DFT results

| crystal | space group | method | result |
|---|---|---|---|
| Li3Ca2IrO6 | C2/m | r2SCAN shifted to the HSE06 gap | n(0) 2.15; ε∞ 4.61; n(589 nm) 1.28; birefringence in the long-wavelength limit 0.087; refractive-index anisotropy at 589 nm 0.841; energy at which direct absorption first reaches 1 per micrometre 1.82 eV |
| GaTiI4 | C2/m | r2SCAN+U+rVV10 shifted to the HSE06 gap | n(0) 2.68; ε∞ 7.16; birefringence in the long-wavelength limit 0.703; refractive-index anisotropy at 589 nm 1.169; energy at which direct absorption first reaches 1 per micrometre 1.11 eV |
| Eu2Be2SiO7 | P-421m | r2SCAN shifted to the HSE06 gap | n(0) 1.85; ε∞ 3.43; n(589 nm) 1.90; birefringence in the long-wavelength limit 0.095; refractive-index anisotropy at 589 nm 0.127; Abbe coefficient 18 |
| InRhO3 | Pnma | r2SCAN shifted to the HSE06 gap | n(0) 2.63; ε∞ 6.89; n(589 nm) 2.87; birefringence in the long-wavelength limit 0.022; refractive-index anisotropy at 589 nm 0.088; energy at which direct absorption first reaches 1 per micrometre 2.47 eV |